Calculated properties

HSE06+SOC run on SrAl2Si2 [P-3m1, No. 164], holes finished: 600 K Seebeck coefficient when doped to 1e+18 carriers per cubic centimeter = -61 uV/K, 600 K Seebeck coefficient when doped to 1e+19 carriers per cubic centimeter = -54 uV/K, 600 K Seebeck coefficient when doped to 1e+20 carriers per cubic centimeter = 18 uV/K, 600 K Seebeck coefficient when doped to 1e+21 carriers per cubic centimeter = 57 uV/K
r2SCAN+rVV10 run on CuGaCl2I2 [P1, No. 1], neutral point defect V_Cu, 36-atom cell finished: maximum site-projected spin moment = 0.155 Bohr magnetons